DFT results

| crystal | symmetry | case | functional | remark | result |
|---|---|---|---|---|---|
| YAsO | #44 | - | HSE06 | - | density of states within about 0.2 eV of the Fermi level 0.117 states/eV per atom |
| W6VTa | #65 | - | r2SCAN+rVV10 | doubtful | density of states within about 0.2 eV of the Fermi level 0.303 states/eV per atom |
| YGe3 | #63 | +2% biaxial strain in the (100) plane, other dimensions held | HSE06 | - | density of states within about 0.2 eV of the Fermi level 0.302 states/eV per atom; energy relative to the unstrained cell 9.337 meV/atom; mean in-plane stress, positive in tension 3.441 GPa |
| TaHfMg2N4 | #10 | - | r2SCAN | - | density of states within about 0.2 eV of the Fermi level 0.193 states/eV per atom |
| ZnBaSi3 | #119 | - | r2SCAN | - | density of states within about 0.2 eV of the Fermi level 0.331 states/eV per atom; Drude plasma energy (mean over directions) 4.784 eV; Drude plasma energy (in the basal plane) 5.768 eV; Drude plasma energy (along c) 1.456 eV; resistivity times mean free path, ρλ (mean over directions) 17.31 10⁻¹⁶ Ω m²; resistivity times mean free path, ρλ (in the basal plane) 12.21 10⁻¹⁶ Ω m² |
| FeRuNbSc | #216 | - | HSE06 | - | density of states within about 0.2 eV of the Fermi level 0.162 states/eV per atom; mean Fermi velocity 4.958 10⁵ m/s; shear modulus (Hill average) 113.9 GPa; Young's modulus (Hill average) 286.3 GPa; elastic constant C11 391.8 GPa; elastic constant C12 98.57 GPa |
| TiNbN2 | R-3m | - | PBEsol | - | density of states within about 0.2 eV of the Fermi level 0.417 states/eV per atom; mean Fermi velocity 7.441 10⁵ m/s |
| FeYB | #129 | (100) surface plane, 8.8 Å film | rev-vdW-DF2 | - | density of states within about 0.2 eV of the Fermi level 0.912 states/eV per atom; largest spin moment on one atom 0.000 μB |
| Rh5Nb | #65 | +2.4% biaxial strain in the (001) plane, other dimensions held | PBEsol | - | density of states within about 0.2 eV of the Fermi level 0.893 states/eV per atom; energy relative to the unstrained cell 30.27 meV/atom; mean in-plane stress, positive in tension 13.42 GPa |
| CoIrVGe | #99 | - | TM | - | density of states within about 0.2 eV of the Fermi level 1.254 states/eV per atom; mean Fermi velocity 2.022 10⁵ m/s |
| MnSn | P6/mmm | - | PBEsol | - | density of states within about 0.2 eV of the Fermi level 0.532 states/eV per atom; spin polarisation near the Fermi level -41.09 %; largest spin moment on one atom 2.278 μB |
| MoKCl6 | #148 | - | LDA | - | density of states within about 0.2 eV of the Fermi level 0.666 states/eV per atom; spin polarisation near the Fermi level 90.14 %; largest spin moment on one atom 0.782 μB |